Calculated properties

| crystal | functional | remark | mixing enthalpy (reference states: Ni and Fe, both in space group Fm-3m) [meV per atom] |
|---|---|---|---|
| tetrataenite (NiFe) | WC | doubtful: it includes the strain energy of another functional's geometry | -82.63 |